Computed values

1. alpha-tin monoxide (P4/nmm, No. 129), F dopant on an O site (F_O), in the growth limit that most favours this defect: r2SCAN+rVV10 with HSE06 band edges (remark: further charges may be stable) ΔH_f (E_F = E_VBM + E_g/2) 0.42 eV
2. Co2Si2Ti (I4/mmm, No. 139): AM05 formation enthalpy -0.7 eV/atom